r2SCAN + SOC predicts that RbHg<sub>5</sub>Br<sub>11</sub> [No. 12] has a VB spin splitting of 0.00 meV, a linear spin-splitting coefficient for holes of 0.00 eV Å, a spin splitting Δ<sub>CB</sub> of 0.00 meV and a conduction-band spin-splitting coefficient α of 0.00 eV Å.
r2SCAN + SOC gives C13H8BrClFNO [P-1] a VB spin splitting of 0.00 meV, a linear spin-splitting coefficient for holes of 0.00 eV Å, a spin splitting Δ<sub>CB</sub> of 0.00 meV and a conduction-band spin-splitting coefficient α of 0.00 eV Å.
r2SCAN + SOC predicts that Rb<sub>4</sub>Y<sub>3</sub>SbS<sub>8</sub> [No. 166] has a VB spin splitting of 0.00 meV, a linear spin-splitting coefficient for holes of 0.00 eV Å, a spin splitting Δ<sub>CB</sub> of 0.00 meV and a conduction-band spin-splitting coefficient α of 0.00 eV Å.
r2SCAN + SOC gives SrVHTeO6 [P21/c] a VB spin splitting of 0.00 meV, a linear spin-splitting coefficient for holes of 0.00 eV Å, a spin splitting Δ<sub>CB</sub> of 0.00 meV and a conduction-band spin-splitting coefficient α of 0.00 eV Å.
r2SCAN + SOC predicts that CH<sub>6</sub>N<sub>5</sub>NaO<sub>3</sub> [No. 15] has a VB spin splitting of 0.00 meV, a linear spin-splitting coefficient for holes of 0.00 eV Å, a spin splitting Δ<sub>CB</sub> of 0.00 meV and a conduction-band spin-splitting coefficient α of 0.00 eV Å.
r2SCAN + SOC gives KSbSeS [No. 2] a VB spin splitting of 0.00 meV, a linear spin-splitting coefficient for holes of 0.00 eV Å, a spin splitting Δ<sub>CB</sub> of 0.00 meV and a conduction-band spin-splitting coefficient α of 0.00 eV Å.
r2SCAN + SOC gives C<sub>10</sub>H<sub>16</sub>B<sub>2</sub>Cl<sub>6</sub>P<sub>2</sub> [No. 36] a VB spin splitting of 0.00 meV and a spin splitting Δ<sub>CB</sub> of 0.00 meV.
r2SCAN + SOC gives YBiS3 [P21/m] a VB spin splitting of 0.00 meV, a linear spin-splitting coefficient for holes of 0.00 eV Å, a spin splitting Δ<sub>CB</sub> of 0.00 meV and a conduction-band spin-splitting coefficient α of 0.00 eV Å.
r2SCAN + SOC predicts that calcium metavanadate [No. 15] has a VB spin splitting of 0.00 meV, a linear spin-splitting coefficient for holes of 0.00 eV Å, a spin splitting Δ<sub>CB</sub> of 0.00 meV and a conduction-band spin-splitting coefficient α of 0.00 eV Å.
r2SCAN + SOC gives C10H22Br2N4O2 [P-1] a VB spin splitting of 0.00 meV, a linear spin-splitting coefficient for holes of 0.00 eV Å, a spin splitting Δ<sub>CB</sub> of 0.00 meV and a conduction-band spin-splitting coefficient α of 0.00 eV Å.
r2SCAN + SOC predicts that La2ZnPtO6 [C2/m] has a VB spin splitting of 0.00 meV, a linear spin-splitting coefficient for holes of 0.00 eV Å, a spin splitting Δ<sub>CB</sub> of 0.00 meV and a conduction-band spin-splitting coefficient α of 0.00 eV Å.
r2SCAN + SOC gives C<sub>18</sub>H<sub>8</sub>B<sub>2</sub>N<sub>4</sub>S<sub>4</sub> [No. 2] a VB spin splitting of 0.00 meV, a linear spin-splitting coefficient for holes of 0.00 eV Å, a spin splitting Δ<sub>CB</sub> of 0.00 meV and a conduction-band spin-splitting coefficient α of 0.00 eV Å.
r2SCAN + SOC predicts that RbNa<sub>2</sub>LaCl<sub>6</sub> [No. 146] has a VB spin splitting of 16 meV and a spin splitting Δ<sub>CB</sub> of 4 meV.
r2SCAN + SOC gives MoTeSe [No. 187] a VB spin splitting of 210 meV and a spin splitting Δ<sub>CB</sub> of 17 meV.
r2SCAN + SOC predicts that K<sub>2</sub>Zr(AsO<sub>4</sub>)<sub>2</sub> [No. 147] has a VB spin splitting of 0.00 meV, a linear spin-splitting coefficient for holes of 0.00 eV Å, a spin splitting Δ<sub>CB</sub> of 0.00 meV and a conduction-band spin-splitting coefficient α of 0.00 eV Å.
r2SCAN + SOC predicts that Cs<sub>3</sub>BaPb<sub>2</sub>Br<sub>9</sub> [No. 164] has a VB spin splitting of 0.00 meV, a linear spin-splitting coefficient for holes of 0.00 eV Å, a spin splitting Δ<sub>CB</sub> of 0.00 meV and a conduction-band spin-splitting coefficient α of 0.00 eV Å.
r2SCAN + SOC gives KNa<sub>4</sub>SnSb<sub>3</sub> [No. 14] a VB spin splitting of 0.00 meV, a linear spin-splitting coefficient for holes of 0.00 eV Å, a spin splitting Δ<sub>CB</sub> of 0.00 meV and a conduction-band spin-splitting coefficient α of 0.00 eV Å.
r2SCAN + SOC gives C<sub>2</sub>H<sub>3</sub>BF<sub>4</sub>LiN [No. 14] a VB spin splitting of 0.00 meV, a linear spin-splitting coefficient for holes of 0.00 eV Å, a spin splitting Δ<sub>CB</sub> of 0.00 meV and a conduction-band spin-splitting coefficient α of 0.00 eV Å.
r2SCAN + SOC gives LaGaF [R-3m] a VB spin splitting of 0.00 meV, a linear spin-splitting coefficient for holes of 0.00 eV Å, a spin splitting Δ<sub>CB</sub> of 0.00 meV and a conduction-band spin-splitting coefficient α of 0.00 eV Å.
r2SCAN + SOC predicts that KCaBeCl<sub>5</sub> [No. 15] has a VB spin splitting of 0.00 meV, a linear spin-splitting coefficient for holes of 0.00 eV Å, a spin splitting Δ<sub>CB</sub> of 0.00 meV and a conduction-band spin-splitting coefficient α of 0.00 eV Å.
r2SCAN + SOC gives C<sub>11</sub>H<sub>12</sub>N<sub>2</sub>O<sub>3</sub>S [No. 2] a VB spin splitting of 0.00 meV, a linear spin-splitting coefficient for holes of 0.00 eV Å, a spin splitting Δ<sub>CB</sub> of 0.00 meV and a conduction-band spin-splitting coefficient α of 0.00 eV Å.
r2SCAN + SOC predicts that CsAgTe [No. 187] has a VB spin splitting of 0.00 meV and a spin splitting Δ<sub>CB</sub> of 0.00 meV.
r2SCAN + SOC gives Rb<sub>4</sub>BeO<sub>3</sub> [No. 2] a VB spin splitting of 0.00 meV, a linear spin-splitting coefficient for holes of 0.00 eV Å, a spin splitting Δ<sub>CB</sub> of 0.00 meV and a conduction-band spin-splitting coefficient α of 0.00 eV Å.
r2SCAN + SOC predicts that Ba<sub>4</sub>NpN<sub>5</sub> [No. 79] has a VB spin splitting of 6 meV, a linear spin-splitting coefficient for holes of 0.11 eV Å and a spin splitting Δ<sub>CB</sub> of 13 meV.
r2SCAN + SOC predicts that Sb3AsS6 [Pmc21] has a VB spin splitting of 4 meV, a spin splitting Δ<sub>CB</sub> of 8 meV and a conduction-band spin-splitting coefficient α of 0.19 eV Å.
r2SCAN + SOC gives ZnAuO<sub>2</sub> [No. 2] a VB spin splitting of 0.00 meV, a linear spin-splitting coefficient for holes of 0.00 eV Å, a spin splitting Δ<sub>CB</sub> of 0.00 meV and a conduction-band spin-splitting coefficient α of 0.00 eV Å.
r2SCAN + SOC predicts that strontium tetrafluoroborate [No. 12] has a VB spin splitting of 0.00 meV, a linear spin-splitting coefficient for holes of 0.00 eV Å, a spin splitting Δ<sub>CB</sub> of 0.00 meV and a conduction-band spin-splitting coefficient α of 0.00 eV Å.
r2SCAN + SOC gives CGGG garnet a VB spin splitting of 0.00 meV, a linear spin-splitting coefficient for holes of 0.00 eV Å, a spin splitting Δ<sub>CB</sub> of 0.00 meV and a conduction-band spin-splitting coefficient α of 0.00 eV Å.
r2SCAN + SOC predicts that Sr<sub>2</sub>P<sub>2</sub>Se<sub>6</sub> [No. 14] has a VB spin splitting of 0.00 meV, a linear spin-splitting coefficient for holes of 0.00 eV Å, a spin splitting Δ<sub>CB</sub> of 0.00 meV and a conduction-band spin-splitting coefficient α of 0.00 eV Å.
r2SCAN + SOC predicts that NaSr2AcS4 [P2/m] has a VB spin splitting of 0.00 meV, a linear spin-splitting coefficient for holes of 0.00 eV Å, a spin splitting Δ<sub>CB</sub> of 0.00 meV and a conduction-band spin-splitting coefficient α of 0.00 eV Å.
r2SCAN + SOC gives GaK$_2$RbI$_4$ [P2/m, no. 10] a VB spin splitting of 0.00 meV, a linear spin-splitting coefficient for holes of 0.00 eV Å, a spin splitting Δ<sub>CB</sub> of 0.00 meV and a conduction-band spin-splitting coefficient α of 0.00 eV Å.
r2SCAN + SOC predicts that Sr(BrO<sub>3</sub>)<sub>2</sub>·H<sub>2</sub>O [No. 15] has a VB spin splitting of 0.00 meV, a linear spin-splitting coefficient for holes of 0.00 eV Å, a spin splitting Δ<sub>CB</sub> of 0.00 meV and a conduction-band spin-splitting coefficient α of 0.00 eV Å.